With PBE, we obtain for Pb$_{3}$Si (lead silicide) in P3m1, #156 a unit cell volume of 147.7 Å³ and a number of atoms in the cell of 4.